* PtTi₈As₄Te₈ (No. 166): r2SCAN meta-GGA volume of the unit cell (hexagonal axes) 1400 Å³, number of atoms in the cell 63
* V₃Re (No. 225): r2SCAN meta-GGA volume of the unit cell (16 atoms) 216.0 Å³, volume per atom 13.50 Å³
* Hf₃ZrO (No. 8): r2SCAN meta-GGA volume of the unit cell 371.6 Å³, number of atoms in the cell 20, volume per atom 18.58 Å³
* Al2AsSb (R3m): TPSS volume of the unit cell (hexagonal axes) 317.9 Å³, number of formula units Z 3
* RbKGe₂H₆ (No. 6): DFT (PBEsol) volume of the unit cell 169.6 Å³, number of formula units Z 1
* MnTaTe₄ (No. 12): r2SCAN+rVV10 volume of the unit cell 333.7 Å³, number of atoms in the cell 12, volume per atom 27.81 Å³
* RbTl₂TaO₄ (No. 8): HSE06 hybrid DFT volume of the unit cell (16 atoms) 370.9 Å³, volume per atom 23.18 Å³
* tin (No. 221): PW91 volume of the unit cell (1 atom) 29.94 Å³
* zinc-blende SiGe: PET-OMAD-S (machine-learned potential) volume of the unit cell 169.6 Å³, number of formula units Z 4
* MgYNO (No. 29): SevenNet-0 (machine-learned potential) volume of the unit cell (16 atoms) 212.7 Å³
* InBiSnS (No. 160): PET-OMat-S (machine-learned potential) volume of the unit cell (hexagonal axes) 402.9 Å³, number of formula units Z 3
* In₃Al₄NAs₆ (No. 160): PET-OMAD-S+D3(BJ) (machine-learned potential) volume of the unit cell (hexagonal axes) 945.3 Å³, number of formula units Z 3
* Mg₆Pd₂Ag (No. 164): r2SCAN meta-GGA volume of the unit cell (9 atoms) 161.6 Å³
* CoNiSi2 (Pmc21): MACE-MPA-0 (machine-learned potential) volume of the unit cell (Z = 2) 94.88 Å³
* hcp lutetium: DFT (PBE) volume of the unit cell (2 atoms) 58.26 Å³, volume per atom 29.13 Å³
* Nb3Au (P4/mmm): r2SCAN meta-GGA volume of the unit cell (Z = 1) 71.33 Å³
* Zn₃S₂Te (No. 156): PBEsol+D3(BJ) volume of the unit cell (6 atoms) 130.4 Å³
* Nb2O5 (C2/m): PET-OMat-S (machine-learned potential) volume of the unit cell (14 atoms) 265.0 Å³, volume per atom 18.93 Å³
* Sr₂PdAg (No. 160): r2SCAN meta-GGA volume of the unit cell (hexagonal axes) 424.3 Å³, number of atoms in the cell 12
* Li₂MgNb₄Ru₄Ge₄ (No. 111): HSE06 hybrid DFT volume of the unit cell (15 atoms) 223.0 Å³
* Nb₂WSiGe₅ (No. 5): DFT (PBEsol) volume of the unit cell 275.0 Å³, number of formula units Z 2
* BiP₂O₇ (No. 14): r2SCAN meta-GGA volume of the unit cell 590.4 Å³, number of formula units Z 4
* LiCu₂Te₂ (No. 51): r2SCAN meta-GGA volume of the unit cell (Z = 2) 216.1 Å³
* bismuth indate (No. 155): PET-OMat-S (machine-learned potential) volume of the unit cell (hexagonal axes) 454.3 Å³, number of formula units Z 6
* ScRuGa5 (P4/mmm): r2SCAN meta-GGA volume of the unit cell (Z = 1) 118.0 Å³
* Sr₅Au₄Sn (No. 123): r2SCAN meta-GGA volume of the unit cell (Z = 1) 286.1 Å³
* HfNi₂Si₂ (No. 139): DFT (PBEsol) volume of the unit cell (Z = 2) 132.3 Å³
* Na₃Mn₂O₅ (No. 1): r2SCAN+U volume of the unit cell (Z = 2) 209.4 Å³
* Zn₂In₂Se₃S (No. 123): DFT-LDA volume of the unit cell (8 atoms) 161.9 Å³
* AgZnGaS₃ (No. 122): r2SCAN meta-GGA volume of the unit cell (Z = 8) 999.8 Å³
* ScHf₂Nb (No. 25): DFT (PBEsol) volume of the unit cell 83.15 Å³, number of formula units Z 1
* NbAg5Sn2 (Pmm2): vdW-DF-C09 volume of the unit cell 148.1 Å³, number of formula units Z 1